* Co6O5F7 (P1): r2SCAN+U magnetisation 0.062 T
* MnNiRb2Cl6 (R-3m): r2SCAN+U+rVV10 magnetisation 0.14 T